Simulation summary

Q: What does r2SCAN+rVV10 give for Ga2TiS5 [P3m1]?
A: The total magnetic moment is 0.00 μB/formula unit.

Task: estimate the DFT (r2SCAN) result for MnBaSbSe4 [P21/c, No. 14].
Answer: magnetic moment 0.00 μB/formula unit

Q: What does DFT (PBEsol) give for AlFeLa2O6 [P4/mmm, No. 123] (remark: another spin order may be lower)?
A: The total spin moment is 1.26 μB per formula unit.

Task: estimate the rMS-RPBEl result for Ir6CrTi [P4/mmm, No. 123] (remark: another spin order may be lower).
Answer: net magnetic moment per f.u. 1.03 Bohr magnetons

Task: estimate the DFT (r2SCAN) result for IrEuCa2O6 [R-3, No. 148].
Answer: net magnetic moment 4.0 μB per formula unit

Q: What does DFT (PBEsol) give for AlPtCo [P3m1, No. 156] (remark: another spin order may be lower)?
A: The total spin moment is 0.50 μB/formula unit.

Q: What does DFT (r2SCAN) give for LiSr3NH4 [I4/mcm]?
A: The total magnetic moment is 0.00 μB/formula unit.

Q: What does DFT (r2SCAN) give for La5Ir3Al2 [I213]?
A: The net magnetic moment is 0.79 μB/formula unit.

Task: estimate the DFT (r2SCAN) result for Al2Ru3Fe [P4/mmm, No. 123].
Answer: total magnetic moment 0.00 μB/formula unit

Task: estimate the DFT (PBE) result for RbAg2VS4 [P-42m].
Answer: net magnetic moment 0.00 μB/formula unit

Q: What does hybrid DFT (HSE06) give for scheelite-type HfSiO4?
A: The total magnetic moment is 0.00 μB per formula unit.

Q: What does DFT (r2SCAN) give for monoclinic Cd3TeO6?
A: The net magnetic moment is 0.00 μB/formula unit.